{"formula": "orthorhombic Ca2ZnAsSb", "sg": "Cmc2_1", "xc": "DFT (r2SCAN)", "unit cell volume (20 atoms) [Å³]": 522.1}
{"formula": "monoclinic KPH2", "sg": "P2_1/m", "xc": "r2SCAN+rVV10", "unit cell volume [Å³]": 156.7, "number of formula units Z": 2}
{"formula": "tetragonal ordered LuIn0.5Ga0.5", "sg": "P4/mmm", "xc": "DFT (r2SCAN)", "unit cell volume (4 atoms) [Å³]": 91.11}
{"formula": "monoclinic Ta2NbS6", "sg": "Cm", "xc": "DFT (LDA)", "unit-cell volume (18 atoms) [Å³]": 329.4}
{"formula": "tetragonal NiCu3Zn4", "sg": "P4/mmm", "xc": "DFT (r2SCAN)", "unit cell volume [Å³]": 97.92, "number of atoms in the cell": 8}
{"formula": "orthorhombic IrCo2PtSi4", "sg": "Pmmm", "xc": "DFT (r2SCAN)", "cell volume (Z = 1) [Å³]": 98.06}
{"formula": "triclinic NaSc2AuO4", "sg": "P-1", "xc": "SevenNet-l3i5 (machine-learned potential)", "cell volume (8 atoms) [Å³]": 115.0}
{"formula": "hexagonal Mg6PtGa2", "sg": "P-62m", "xc": "DFT (PBEsol)", "unit cell volume [Å³]": 171.7, "number of atoms in the cell": 9}
{"formula": "orthorhombic Cs2K2HfSe4", "sg": "C222", "xc": "PET-OMat-S (machine-learned potential)", "volume of the conventional unit cell (18 atoms) [Å³]": 923.6}
{"formula": "monoclinic Zr4N3", "sg": "C2/m", "xc": "hybrid DFT (HSE06)", "unit cell volume [Å³]": 191.3, "number of formula units Z": 2}
{"formula": "monoclinic Rb2AgAuBr6", "sg": "C2/m", "xc": "r2SCAN+rVV10", "volume of the conventional unit cell [Å³]": 638.8, "number of atoms in the cell": 20, "volume per atom [Å³]": 31.94}
{"formula": "rhombohedral CaBi2Se4", "sg": "R-3m", "xc": "r2SCAN+rVV10", "volume of the unit cell (hexagonal axes, 21 atoms) [Å³]": 594.3, "volume per atom [Å³]": 28.30}
{"formula": "monoclinic ordered In0.5Ga0.5PO4", "sg": "C2", "xc": "PET-OMat-S (machine-learned potential)", "cell volume [Å³]": 382.1, "number of atoms in the cell": 24}
{"formula": "rhombohedral GaBP2", "sg": "R3m", "xc": "rev-vdW-DF2", "volume of the conventional unit cell (hexagonal axes) [Å³]": 191.4, "number of atoms in the cell": 12}
{"formula": "orthorhombic Y2AlGe3", "sg": "Pnma", "xc": "DFT (PBEsol)", "volume of the unit cell (24 atoms) [Å³]": 489.6}
{"formula": "monoclinic ordered In0.5Ga0.5As0.25P0.25Sb0.5", "sg": "Cm", "xc": "DFT (PBEsol)", "unit cell volume [Å³]": 442.0, "number of atoms in the cell": 16, "volume per atom [Å³]": 27.62}
{"formula": "KFePdF6", "sg": "P4/nmm", "xc": "r2SCAN+U", "unit-cell volume (18 atoms) [Å³]": 273.4, "volume per atom [Å³]": 15.19}
{"formula": "wurtzite InSb", "xc": "DFT (PBE)", "volume of the conventional unit cell [Å³]": 145.8, "number of formula units Z": 2}
{"formula": "BaCaLi2P2", "sg": "P-3m1", "xc": "HISS", "volume of the unit cell [Å³]": 131.4, "number of atoms in the cell": 6}
{"formula": "GeI3", "sg": "R-3", "xc": "rev-vdW-DF2", "volume of the unit cell (hexagonal axes, Z = 6) [Å³]": 1017}
{"formula": "rhombohedral Mg2YWO6", "sg": "R3", "xc": "SevenNet-0 (machine-learned potential)", "unit cell volume (hexagonal axes) [Å³]": 358.5, "number of atoms in the cell": 30}
{"formula": "1T-PtSe2", "sg": "P-3m1", "xc": "HSE06+D3", "unit cell volume (Z = 1) [Å³]": 57.21}
{"formula": "tetragonal Pb3CdSe4", "sg": "I4/mmm", "xc": "WC", "conventional cell volume [Å³]": 440.2, "number of formula units Z": 2, "volume per atom [Å³]": 27.52}
{"formula": "orthorhombic Mg2ZnO3", "sg": "Immm", "xc": "DFT (LDA)", "unit-cell volume [Å³]": 121.7, "number of atoms in the cell": 12}
{"formula": "tetragonal ordered PbSn0.5Ge0.5", "sg": "P-4m2", "xc": "DFT (PBEsol)", "volume of the unit cell (4 atoms) [Å³]": 139.1}
{"formula": "cubic NbIrCu4", "sg": "F-43m", "xc": "r2SCAN-L", "cell volume V (Z = 4) [Å³]": 308.7}
{"formula": "KCo2Se3", "sg": "Cmcm", "xc": "r2SCANh", "unit cell volume (24 atoms) [Å³]": 605.0, "volume per atom [Å³]": 25.21}
{"formula": "Hf2GeSiO8", "sg": "I-4", "xc": "DFT (PBEsol)", "unit cell volume [Å³]": 239.2, "number of formula units Z": 2, "volume per atom [Å³]": 9.967}
{"formula": "orthorhombic Sr2In3N2", "sg": "Cmcm", "xc": "DFT (r2SCAN)", "unit cell volume [Å³]": 2944, "number of atoms in the cell": 140}
{"formula": "monoclinic KAgO2", "sg": "C2/m", "xc": "MS-PBEl", "cell volume (8 atoms) [Å³]": 140.6, "volume per atom [Å³]": 17.57}
{"formula": "tetragonal Cu2YGaS4", "sg": "I-4", "xc": "DFT (LDA)", "volume of the unit cell (16 atoms) [Å³]": 315.8}
{"formula": "hexagonal Lu4C2SbAs", "sg": "P-6m2", "xc": "DFT (r2SCAN)", "volume of the unit cell (Z = 1) [Å³]": 155.1}